First-principles data

| crystal | space group | theory | remark | result |
|---|---|---|---|---|
| TlBSe3 | Cc | HSE06 + spin-orbit coupling | - | thermoelectric power of the undoped crystal at 900 K -450 uV/K |
| Ba9Ge4O | I4/m | HSE06 + spin-orbit coupling | - | thermoelectric power of the undoped crystal at room temperature -442 uV/K; thermoelectric power of the undoped crystal at 600 K -259 uV/K; thermoelectric power of the undoped crystal at 900 K -196 uV/K |
| Cd2TeSe | I-42d | HSE06 + spin-orbit coupling | - | thermoelectric power of the undoped crystal at 900 K -517 uV/K |
| Bi2Sr2Ba2S | I4/mmm | r2SCAN + spin-orbit coupling | The undoped crystal's own electrons and holes change the coefficient by 10 μV/K or more up to 10¹⁸ per cm³ at 600 K and up to 10¹⁹ at 900 K, and the second set's often at heavier doping and lower temperature too. Those values hang on the gap, and on giving electrons and holes the same relaxation time. r2SCAN usually makes a gap too narrow | thermoelectric power of the undoped crystal at room temperature -116 uV/K; thermoelectric power of the undoped crystal at 600 K -60 uV/K; thermoelectric power of the undoped crystal at 900 K -51 uV/K |
| MgBiTeO6 | P-31c | HSE06 + spin-orbit coupling | - | thermoelectric power of the undoped crystal at room temperature 6 uV/K; thermoelectric power of the undoped crystal at 600 K 6 uV/K; thermoelectric power of the undoped crystal at 900 K 9 uV/K |
| Y2LaN3 | C2/m | r2SCAN + spin-orbit coupling | The undoped crystal's own electrons and holes change the coefficient by 10 μV/K or more up to 10¹⁸ per cm³ at 600 K and up to 10¹⁹ at 900 K, and the second set's often at heavier doping and lower temperature too. Those values, of which some even have their sign reversed, hang on the gap, and on giving electrons and holes the same relaxation time. r2SCAN usually makes a gap too narrow. HSE06 gives these bands a gap of 1.04 eV | thermoelectric power of the undoped crystal at room temperature -469 uV/K; thermoelectric power of the undoped crystal at 600 K -240 uV/K; thermoelectric power of the undoped crystal at 900 K -181 uV/K |
| In4S3 | Pnnm | r2SCAN + spin-orbit coupling | The undoped crystal's own electrons and holes change the coefficient by 10 μV/K or more up to 10¹⁸ per cm³ at 900 K, and the second set's often at heavier doping and lower temperature too. Those values hang on the gap, and on giving electrons and holes the same relaxation time. r2SCAN usually makes a gap too narrow. HSE06 gives these bands a gap of 1.03 eV | thermoelectric power of the undoped crystal at 600 K -199 uV/K; thermoelectric power of the undoped crystal at 900 K -235 uV/K |
| β-Bi2Rh | - | HSE06 + spin-orbit coupling | - | thermoelectric power of the undoped crystal at room temperature 6 uV/K; thermoelectric power of the undoped crystal at 600 K 8 uV/K; thermoelectric power of the undoped crystal at 900 K 7 uV/K |
| InHg2CuS4 | Pmn21 | HSE06 + spin-orbit coupling | - | Seebeck coefficient Sa of the undoped material at 600 K -492 uV/K; Seebeck coefficient Sa of the undoped material at 900 K -326 uV/K; Seebeck tensor component Sbb at 600 K without doping -496 uV/K; Seebeck tensor component Sbb at 900 K without doping -325 uV/K; intrinsic Seebeck coefficient along the c axis at 600 K -518 uV/K; intrinsic Seebeck coefficient along the c axis at 900 K -337 uV/K |
| In4Cu3Sr8N5 | Immm | r2SCAN + spin-orbit coupling | The undoped crystal's own electrons and holes change the coefficient by 10 μV/K or more up to 10²⁰ per cm³ at 300 K, up to 10²⁰ at 600 K and up to 10²¹ at 900 K, and the second set's often at heavier doping and lower temperature too. Those values, of which some even have their sign reversed, hang on the overlap, and on giving electrons and holes the same relaxation time. r2SCAN can close a real gap | thermoelectric power of the undoped crystal at room temperature -8 uV/K; thermoelectric power of the undoped crystal at 600 K -2 uV/K; thermoelectric power of the undoped crystal at 900 K 9 uV/K |
| Ni3Ba2O8 | C2/m | r2SCAN+U + spin-orbit coupling | The undoped crystal's own electrons and holes change the coefficient by 10 μV/K or more up to 10¹⁸ per cm³ at 600 K and up to 10¹⁹ at 900 K, and the second set's often at heavier doping and lower temperature too. Those values hang on the gap, and on giving electrons and holes the same relaxation time. HSE06 gives these bands a gap of 2.23 eV | thermoelectric power of the undoped crystal at 600 K 12 uV/K; thermoelectric power of the undoped crystal at 900 K -36 uV/K |
| Al2Ru3Si3 | P-1 | HSE06 + spin-orbit coupling | - | thermoelectric power of the undoped crystal at room temperature 571 uV/K; thermoelectric power of the undoped crystal at 600 K 405 uV/K; thermoelectric power of the undoped crystal at 900 K 324 uV/K |
| Ag2GeTe2Se | Cmc21 | r2SCAN + spin-orbit coupling | The undoped crystal's own electrons and holes change the coefficient by 10 μV/K or more up to 10¹⁸ per cm³ at 300 K, up to 10¹⁹ at 600 K and up to 10²⁰ at 900 K, and the second set's often at heavier doping and lower temperature too. Those values, of which some even have their sign reversed, hang on the gap, and on giving electrons and holes the same relaxation time. r2SCAN usually makes a gap too narrow. HSE06 gives these bands a gap of 0.53 eV | thermoelectric power of the undoped crystal at room temperature -224 uV/K; thermoelectric power of the undoped crystal at 600 K -123 uV/K; thermoelectric power of the undoped crystal at 900 K -73 uV/K |
| Sb2Se3 | Fdd2 | HSE06 + spin-orbit coupling | - | Seebeck coefficient Sa of the undoped material at room temperature -159 uV/K; Seebeck coefficient Sa of the undoped material at 600 K -110 uV/K; Seebeck coefficient Sa of the undoped material at 900 K -123 uV/K; Seebeck tensor component Sbb at room temperature without doping -58 uV/K; Seebeck tensor component Sbb at 600 K without doping -33 uV/K; Seebeck tensor component Sbb at 900 K without doping -34 uV/K |